Calculated properties

Y2NiAl7 [I41md, No. 109] by r²SCAN -> Im ε_inter at ħω = 0.5 eV 58, Im ε_inter at ħω = 0.75 eV 51, Im ε_inter at ħω = 1 eV 45, Im ε_inter at ħω = 1.25 eV 39, Im ε_inter at ħω = 1.5 eV 36, Im ε_inter at ħω = 2 eV 27
Sr2CaNi7B2 [R-3m] by r²SCAN -> Im ε_inter at ħω = 0.5 eV 69, Im ε_inter at ħω = 0.75 eV 68, Im ε_inter at ħω = 1 eV 34, Im ε_inter at ħω = 1.25 eV 27, Im ε_inter at ħω = 1.5 eV 26, Im ε_inter at ħω = 2 eV 15
Sr2InGe [P21/m, No. 11] by r²SCAN -> Im ε_inter at ħω = 3 eV 11, Im ε_inter at ħω = 5 eV 5.1
TiRhPdAl [I-4m2, No. 119] by r²SCAN -> Im ε_inter at ħω = 0.5 eV 43, Im ε_inter at ħω = 0.75 eV 31, Im ε_inter at ħω = 1 eV 29, Im ε_inter at ħω = 1.25 eV 27, Im ε_inter at ħω = 1.5 eV 27, Im ε_inter at ħω = 2 eV 22